* InGaS3 (Cmc21): SCAN+rVV10 volume of the conventional unit cell 444.2 Å³, number of formula units Z 4
* Mn2NiIn3 (P4/mmm, tetragonal): r²SCAN volume of the conventional unit cell 103.6 Å³, number of formula units Z 1
* CuTlSeS (P-4, tetragonal): PET-MAD-S 1.6 (machine-learned potential) volume of the conventional unit cell (16 atoms) 381.2 Å³, volume per atom 23.82 Å³
* TiPtS3Te (P3m1, trigonal): r2SCAN+rVV10 volume of the conventional unit cell 128.8 Å³, number of atoms in the cell 6
* Ag2ZnSiS4 (Pc): r²SCAN volume of the conventional unit cell (16 atoms) 333.5 Å³, volume per atom 20.85 Å³
* Ru2Pt (R32, rhombohedral): vdW-DF volume of the conventional unit cell (hexagonal axes, 18 atoms) 269.3 Å³
* W3Mo2 (I4/mmm, tetragonal): EAM (force field) volume of the conventional unit cell 158.3 Å³, number of formula units Z 2
* Cu2HgIn2Se3S2 (Cm, monoclinic): BEEF-vdW volume of the conventional unit cell 510.8 Å³, number of atoms in the cell 20, volume per atom 25.54 Å³
* In2GaAl2P5 (Imm2, orthorhombic): PET-OMat-S (machine-learned potential) volume of the conventional unit cell (20 atoms) 457.9 Å³
* Zr2TaC2 (C2/c, monoclinic): r²SCAN volume of the conventional unit cell 295.6 Å³, number of atoms in the cell 20, volume per atom 14.78 Å³
* NiInCu2 (I-4m2, tetragonal): HSE volume of the conventional unit cell 109.1 Å³, number of formula units Z 2
* Ta4Pd (Fmmm, orthorhombic): r²SCAN volume of the conventional unit cell 346.5 Å³, number of formula units Z 4
* Y3RuSb4 (R-3m, rhombohedral): r2SCAN+rVV10 volume of the conventional unit cell (hexagonal axes, 24 atoms) 640.6 Å³
* 1T-HfSe2 (P-3m1): vdW-DF-cx volume of the conventional unit cell 73.02 Å³, number of atoms in the cell 3
* Ca3Mg3Ga2 (P-62m): PET-OMAD-S (machine-learned potential) volume of the conventional unit cell (Z = 1) 208.8 Å³
* Sr2LuWO6 (C2/m, monoclinic): PET-OMAD-S (machine-learned potential) volume of the conventional unit cell 270.8 Å³, number of atoms in the cell 20